Calculated properties

Formula; Symmetry; Theory; Elastic-constant Debye temperature TD [K]
Mg₂SiGeO₆; C2/m; DFT (LDA); 775.7